DFT results

compound	space group	functional	result
Ta2Sn3Zn2O13	P-1	r2SCAN	unit cell volume 940.0 Å³; number of formula units Z 4
Cu2CaO3	Pmmn	PBEsol	unit cell volume (12 atoms) 145.3 Å³
Pb	Fm-3m	PBE	cell volume V (4 atoms) 127.4 Å³; volume per atom 31.85 Å³
Mg2SbH	P4/nmm	WC	conventional cell volume (Z = 2) 143.7 Å³
YZn2Si2	P4/mmm	PET-MAD-S 1.6 (machine-learned potential)	volume of the unit cell (Z = 1) 86.05 Å³; volume per atom 17.21 Å³
L12 zirconium trialuminide	Pm-3m	r2SCAN	cell volume 68.16 Å³; number of formula units Z 1
Au2SrBr8	C2/m	rev-vdW-DF2	cell volume 728.6 Å³; number of formula units Z 2; volume per atom 33.12 Å³
Hf2Ti3NbN6	P-3m1	PET-MAD-S 1.6 (machine-learned potential)	unit cell volume 125.5 Å³; number of atoms in the cell 12
Au8Mo	I4/mmm	HSE06	cell volume 318.7 Å³; number of formula units Z 2
TaScN2	P63/mmc	PBEsol	unit cell volume 84.64 Å³; number of formula units Z 2; volume per atom 10.58 Å³
SnCd2GeAs4	P1	PBEsol	volume of the conventional unit cell 428.8 Å³; number of atoms in the cell 16
Al2B2N3As	P3m1	PBE+D3(BJ)	cell volume 211.3 Å³; number of atoms in the cell 16
MoS2Cl3	P-1	r²SCAN+U+rVV10	conventional cell volume 272.4 Å³; number of formula units Z 2
MnCrO2	I-42d	r²SCAN+U	unit cell volume 192.5 Å³; number of formula units Z 4; volume per atom 12.03 Å³
SnPtBr6Cl2	P1	vdW-DF-cx	cell volume (10 atoms) 290.1 Å³
CuPdLa2Ge2	P-6m2	r²SCAN+SOC	unit cell volume 136.1 Å³; number of formula units Z 1